Computed values

1. tetragonal Sr2Nb5O9(001)/orthorhombic LaYO3(100) junction: r2SCAN+rVV10 (remark: this method failed a lab check: work of separation) work of interfacial separation 1.22 J/m²
2. Ca2MnSbO6 (P-1): r2SCAN+U one-dimensional r.m.s. amplitude of vibration of calcium atoms at 298 K 0.081 angstrom, one-dimensional r.m.s. amplitude of vibration of manganese atoms at 298 K 0.063 angstrom, one-dimensional r.m.s. amplitude of vibration of antimony atoms at 298 K 0.053 angstrom, one-dimensional r.m.s. amplitude of vibration of oxygen atoms at 298 K 0.081 angstrom